With r²SCAN, we obtain for rhombohedral Zr$_{2}$Ti$_{3}$Cu$_{2}$ (R3m) an energy above hull of 75 meV/atom, a cohesive energy of 4.78 eV/atom, a states at Fermi level of 0.67 per eV per atom, an unenhanced Sommerfeld coefficient of 10.99 mJ/(mol K²) and a density of 6.20 g/cm³.
With r²SCAN, we obtain for tetragonal La$_{2}$ZrRh$_{4}$Ge$_{3}$ (P-4m2) an energy above hull of 9 meV/atom, a cohesive energy of 5.66 eV/atom, a states at Fermi level of 0.44 per eV per atom, an unenhanced Sommerfeld coefficient of 10.3 mJ/(mol K²) and a density of 8.60 g/cm³.
Calculations on rhombohedral Cs$_{5}$As$_{2}$Br$_{12}$ (R-3m) with r²SCAN+rVV10 yield a vibrational entropy (50 K) of 230 J/(mol K), a vibrational entropy (100 K) of 479 J/(mol K), a vibrational entropy (200 K) of 781 J/(mol K), a vibrational entropy (298 K) of 965 J/(mol K), a vibrational entropy (600 K) of 1292 J/(mol K) and a vibrational entropy (1000 K) of 1535 J/(mol K).
Calculations on rhombohedral BaLa$_{2}$Ru (R3m) with r²SCAN yield an energy above hull of 66 meV/atom, a cohesive energy of 4.22 eV/atom, a states at Fermi level of 0.44 per eV per atom, an unenhanced Sommerfeld coefficient of 4.12 mJ/(mol K²) and a density of 5.47 g/cm³.
With PBEsol+DMFT, we obtain for rhombohedral Mn$_{3}$Si$_{2}$ (R-3m) an electronic heat capacity coefficient γ of 49.770 mJ/(mol K²).
Calculations on tetragonal Ag$_{2}$MnGeSe$_{4}$ (I-4) with a learned potential, harmonic, on a structure that the potential relaxed and DFT didn't yield a ratio of the lowest phonon gap's upper edge to its lower (1 if there is no gap) by a learned potential of 1.07, a zero-point energy by a learned potential of 26.2 meV per atom and a vibrational entropy at 298 K by a learned potential of 332.0 J/(mol K).
With r²SCAN, we obtain for tetragonal Ni$_{2}$RhCuN (P4/mmm) an energy above hull of 75 meV/atom, a cohesive energy of 4.62 eV/atom, a states at Fermi level of 0.84 per eV per atom, an unenhanced Sommerfeld coefficient of 9.90 mJ/(mol K²) and a density of 9.02 g/cm³.
Calculations on trigonal PdPtSb$_{2}$ (P-3m1) with r²SCAN yield an energy above hull of 39 meV/atom, a cohesive energy of 4.16 eV/atom, a states at Fermi level of 0.47 per eV per atom, an unenhanced Sommerfeld coefficient of 4.40 mJ/(mol K²), a density of 10.88 g/cm³ and a formation energy with spin-orbit coupling of -0.428 eV/atom.
Calculations on Ti5PtZn2 (I4/mmm) with r²SCAN yield an energy above hull of 94 meV/atom, a cohesive energy of 4.39 eV/atom, a states at Fermi level of 0.85 per eV per atom, an unenhanced Sommerfeld coefficient of 16.00 mJ/(mol K²), a density of 7.43 g/cm³ and a formation energy with spin-orbit coupling of -0.387 eV/atom.
Calculations on tetragonal IrNiIn$_{4}$ (P4/mmm) (with the lattice vectors of IrNiSn$_{4}$) with PBEsol+DMFT yield an electronic heat capacity coefficient γ of 6.222 mJ/(mol K²).
Calculations on non-crystalline Ni–B–P (48 at.% Ni, 29 at.% B and 23 at.% P) with r²SCAN (remark: a learned potential made the glass) yield a states at Fermi level of 0.37 per eV per atom and a bare Sommerfeld coefficient of 1.06 ×10⁻⁴ k_B/K per atom.
With r²SCAN, we obtain for Mn2Pd9In (P4/mmm) an energy above hull of 13 meV/atom, a cohesive energy of 4.21 eV/atom, a states at Fermi level of 0.73 per eV per atom, an unenhanced Sommerfeld coefficient of 20.6 mJ/(mol K²) and a density of 10.76 g/cm³.
With PBEsol+DMFT, we obtain for tetragonal NbCo$_{4}$Al$_{5}$ (P4/mmm) an electronic heat capacity coefficient γ of 12.24 mJ/(mol K²).
Calculations on tetragonal Ti$_{2}$N$_{2}$O (I4/mmm) with PET-OMAD-S (machine-learned potential) yield a lowest optical phonon at the zone centre (negative if imaginary) of 192.6 cm⁻¹, a mean linear thermal expansion coefficient at 300 K of 1.464 10⁻⁶/K, a mean Grüneisen parameter at 300 K of 0.356, a heat capacity at constant pressure at 300 K of 89.30 J/(mol K) and an entropy at 298.15 K of 81.80 J/(mol K).
With ab initio molecular dynamics (r²SCAN, at a learned potential's melting point), we obtain for cubic YZn$_{11}$ (Pm-3m) (temperature: melting, phases: both) a heat of fusion by ab initio dynamics of 176 kJ/mol, a change of volume on melting of 6.4 %, a density of the melt at the calculated melting point, by ab initio dynamics of 6.32 g/cm³, a mean diffusion coefficient of the melt's atoms at the calculated melting point, by ab initio dynamics of 1.9 10⁻⁵ cm²/s, a density of states at the Fermi level of the melt at the calculated melting point, by ab initio dynamics of 0.33 per eV and atom and a volume of the crystal at the calculated melting point, by ab initio dynamics of 16.64 Å³ per atom.
With r²SCAN, we obtain for hexagonal GdMgPd (P-62m) an energy above hull of 0.0 meV/atom, a cohesive energy of 3.92 eV/atom, a states at Fermi level of 0.64 per eV per atom, an unenhanced Sommerfeld coefficient of 4.53 mJ/(mol K²) and a density of 7.24 g/cm³.
With r²SCAN, we obtain for Ti2S3 (P-31c) an energy above hull of 18 meV/atom, a cohesive energy of 5.27 eV/atom, a states at Fermi level of 0.60 per eV per atom, an unenhanced Sommerfeld coefficient of 7.05 mJ/(mol K²) and a density of 3.60 g/cm³. Experiment gives Ti2S3 (phase not stated) a density of 3.67 g/cm³.
Calculations on hexagonal AlB$_{2}$ (P6/mmm) with PBEsol yield a mean linear thermal expansion coefficient at 300 K of 8.995 10⁻⁶/K, a mean Grüneisen parameter at 300 K of 1.623, a heat capacity at constant pressure at 300 K of 48.42 J/(mol K) and an entropy at 298.15 K of 36.09 J/(mol K). Measurements on it find a heat capacity of 43.64 J/(mol K) (298.15 K) and a standard entropy of 34.73 J/(mol K) (298.15 K).
Calculations on hexagonal Ba$_{3}$GdRe$_{2}$O$_{9}$ (P6$_{3}$/mmc) with r²SCAN yield a vibrational entropy (50 K) of 45 J/(mol K), a vibrational entropy (100 K) of 136 J/(mol K), a vibrational entropy (200 K) of 291 J/(mol K), a vibrational entropy (298 K) of 410 J/(mol K), a vibrational entropy (600 K) of 646 J/(mol K) and a vibrational entropy (1000 K) of 831 J/(mol K).
Calculations on orthorhombic ThNiCd (Cmcm) with r²SCAN yield an energy above hull of 0.0 meV/atom, a cohesive energy of 4.27 eV/atom, a states at Fermi level of 0.50 per eV per atom, an unenhanced Sommerfeld coefficient of 3.51 mJ/(mol K²), a density of 10.25 g/cm³ and a formation energy with spin-orbit coupling of -0.399 eV/atom.
Calculations on cubic ScHfNiCu (F-43m) with r²SCAN yield an energy above hull of 85 meV/atom, a cohesive energy of 5.03 eV/atom, a states at Fermi level of 0.60 per eV per atom, an unenhanced Sommerfeld coefficient of 5.68 mJ/(mol K²), a density of 8.85 g/cm³ and a formation energy with spin-orbit coupling of -0.305 eV/atom.
With r²SCAN, we obtain for CaAg4Ga (F-43m) an energy above hull of 107 meV/atom, a cohesive energy of 2.86 eV/atom, a states at Fermi level of 0.41 per eV per atom, an unenhanced Sommerfeld coefficient of 5.76 mJ/(mol K²) and a density of 7.54 g/cm³.
Calculations on trigonal K$_{3}$LiCd$_{2}$F$_{9}$ (P-3m1) with r²SCAN yield an energy above hull of 19 meV/atom, a cohesive energy of 3.56 eV/atom, a states at Fermi level of 0.18 per eV per atom, an unenhanced Sommerfeld coefficient of 6.3 mJ/(mol K²) and a density of 3.87 g/cm³.
Calculations on Ru2CuAl9 (P-3m1) with PBEsol+DMFT yield an electronic heat capacity coefficient γ of 8.32 mJ/(mol K²).